First-principles data

rhombohedral Cu3 Mg2 Sc2 [R-3m]
functional: DFT (r2SCAN)
reflectance (λ = 450 nm): 41 %
reflectance (λ = 550 nm): 52 %
reflectance (λ = 633 nm): 58 %
reflectance (λ = 650 nm): 60 %

orthorhombic Al1 C1 N4 Zr4 [Imm2]
functional: DFT (PBEsol)
volumetric mass density: 6.654 g/cm3
nearest-neighbor distance averaged over all atoms: 2.213 Å
length of lattice vector a: 3.182 Å
b-axis lattice constant: 4.546 Å
c lattice constant: 15.87 Å
⟨dNN⟩ (Al site, 6-fold coordination): 2.196 Å